First-principles data

compound & symmetry & functional & mean Bader basin volume (Cs) [Å³] & mean Bader basin volume (Sn) [Å³] & mean Bader basin volume (I) [Å³] & mean Bader basin volume (Cl) [Å³] \\
\hline
ordered CsSnI0.5Cl2.5 & Amm2 & r2SCAN+rVV10 & 42.0 & 22.4 & 53.9 & 35.3 \\